Simulation summary

Q: What does DFT (PBEsol) give for Cu3IrIn8 (Pm-3m, #221)?
A: The unit-cell volume (Z = 1) is 247.7 Å³.

Q: What does HSE06 hybrid DFT give for Li2BO2F (Pmc21)?
A: The unit-cell volume (Z = 2) is 115.2 Å³.

Task: estimate the DFT (PBE) result for B2 TiRu (Pm-3m).
Answer: unit-cell volume 29.23 Å³, number of formula units Z 1 and volume per atom 14.62 Å³

Q: What does MACE-MPA-0 (machine-learned potential) give for Ca2Ni (Cmcm)?
A: The unit-cell volume (Z = 4) is 345.6 Å³.

Task: estimate the DFT-LDA result for InAl4N5 (I-4, #82).
Answer: unit-cell volume 221.2 Å³, number of formula units Z 2 and volume per atom 11.06 Å³

Q: What does DFT (PBE) give for MgZnSn2O6 (R3)?
A: The unit-cell volume (hexagonal axes) is 354.6 Å³, the number of formula units Z is 3 and the volume per atom is 11.82 Å³.

Task: estimate the MS-PBEl result for MgZr3C (Pm-3m).
Answer: unit-cell volume 97.32 Å³, number of formula units Z 1 and volume per atom 19.46 Å³

Task: estimate the PBE+rVV10L result for trigonal tellurium (P3221, #154).
Answer: unit-cell volume 100.3 Å³ and number of atoms in the cell 3